Calculated properties

r²SCAN predicts that Hf4ZnC2P (#187) has a reflectivity at 450 nm of 39 %, a reflectivity at 550 nm of 37 %, a reflectivity at 633 nm of 29 % and a reflectivity at 650 nm of 28 %.
r²SCAN predicts that Ca2Rh5AgSi2 (P4/mbm) has a reflectivity at 450 nm of 46 %, a reflectivity at 550 nm of 57 %, a reflectivity at 633 nm of 60 % and a reflectivity at 650 nm of 59 %.
r²SCAN gives La2AlGe3 (#25) a reflectivity at 450 nm of 45 %, a reflectivity at 550 nm of 52 %, a reflectivity at 633 nm of 62 % and a reflectivity at 650 nm of 63 %.
r²SCAN predicts that Heusler Ni2NbAl has a reflectivity at 450 nm of 50 %, a reflectivity at 550 nm of 47 %, a reflectivity at 633 nm of 44 % and a reflectivity at 650 nm of 46 %.